Rb2PbGe2S6 (space group C2/c) was studied in r²SCAN+rVV10, where its computed minimum vertical band gap in the presence of SOC equals 2.51 eV.

Bi3O4Cl (space group C2/c) was studied in r²SCAN, where its computed minimum vertical band gap in the presence of SOC equals 2.80 eV.

Within r²SCAN, ThCdAsN (space group R-3m) is found to have a computed minimum vertical band gap in the presence of SOC of 0.86 eV.